{"formula": "γ′-Ni3Al", "sg": "Pm-3m", "xc": "PBEsol+DMFT", "largest local d moment surviving at long times in the paramagnet [Bohr magnetons]": 0.154, "largest instantaneous d-shell magnetic moment [Bohr magnetons]": 0.999, "quasiparticle mass renormalization": 1.665}
{"formula": "CaFeGaO4", "sg": "Cmcm", "xc": "r2SCAN+U", "root-mean-square displacement of Ca along one axis at 298 K [Å]": 0.081, "root-mean-square displacement of Fe along one axis at 298 K [Å]": 0.081, "root-mean-square displacement of Ga along one axis at 298 K [Å]": 0.079, "root-mean-square displacement of O along one axis at 298 K [Å]": 0.089}
{"formula": "Ir2ZnAl8", "sg": "C2/m", "xc": "r²SCAN", "Ir 5d projected DOS at the Fermi level (states/eV per Ir atom)": 0.16, "Zn 3d projected DOS at the Fermi level (states/eV per Zn atom)": 0.015, "Al 3p projected DOS at the Fermi level (states/eV per Al atom)": 0.19}
{"formula": "Nd3DyS6", "sg": "R-3", "xc": "r2SCAN+rVV10", "conduction-band density-of-states effective mass [m0]": 4.8, "conduction-band effective DOS at 300 K [cm^-3]": 2.6e+20, "gap to the next-higher conduction band [eV]": 0.00, "effective mass of holes [m0]": 1.5, "hole DOS effective mass [m0]": 2.4, "effective density of states in the valence band at 300 K [cm^-3]": 9.6e+19}
{"formula": "VW2MoCr", "sg": "P21/m", "xc": "r²SCAN", "G-modulus [GPa]": 119, "Young's modulus of elasticity [GPa]": 306, "Poisson's coefficient ν": 0.29, "mass density [g/cm³]": 13, "bulk modulus [GPa]": 242, "AU": 0.23}
{"formula": "In2Ga3Sb3As2", "sg": "R3m", "xc": "MACE-MPA-0 (machine-learned potential)", "bulk modulus B [GPa]": 47}
{"formula": "Sr3Ga2HfO8", "sg": "P-3m1", "xc": "r²SCAN", "calculated smallest direct band-gap energy Eg,dir [eV]": 4.25, "calculated band gap in the presence of spin-orbit coupling [eV]": 4.21}
{"formula": "CaInN", "sg": "P4/nmm", "xc": "r²SCAN", "G-modulus [GPa]": 49.2, "Young's modulus of elasticity [GPa]": 122, "Poisson's coefficient ν": 0.24, "mass density [g/cm³]": 5.12, "bulk modulus [GPa]": 75.3, "AU": 0.27}
{"formula": "Sr2Zn2Sn", "sg": "C2/m", "xc": "r²SCAN", "average volume per atom [Å3/atom]": 28.4}
{"formula": "Hf4InTe8", "sg": "R-3m", "case": "neutral vacant Hf site (VHf) (site 1 of 2), relative to the pure elements, supercell of 26 atoms", "xc": "MS1", "remark": "doubtful: it includes the strain energy of another functional's geometry", "formation enthalpy [eV]": 2.27}
{"formula": "YAu2Zn9", "sg": "I41/amd", "xc": "r²SCAN", "NN Zn–Zn separation [Å]": 2.52, "nearest-neighbour Au–Zn distance [Å]": 2.62, "nearest-neighbour Y–Zn distance [Å]": 3.26}
{"formula": "F-43m ZnS(100) on F-43m AlP(100), fit 2", "xc": "r2SCAN+rVV10", "minimum atom–atom distance between film and substrate [Å]": 2.31}
{"formula": "amorphous 37Y2O3·63HfO2", "xc": "r2SCAN+rVV10", "remark": "a learned potential made the glass", "optical relative permittivity ε_opt": 4.05, "static permittivity εs": 19.5}
{"formula": "GaCoF6", "sg": "R-3", "case": "-1.5% uniaxial strain along [0001]", "xc": "v2-sregTM", "remark": "doubtful: the run may have ended in a false, metastable or unconverged electronic or spin state", "average DOS within approximately ±0.2 eV of the Fermi level [states/eV per atom]": 0.638}
{"formula": "Rh7Ir3", "sg": "C2/m", "xc": "r²SCAN", "bulk modulus B [GPa]": 312}
{"formula": "In2AlSe4", "sg": "I-4", "xc": "PBEsol", "calculated E_gap [eV]": 0.00}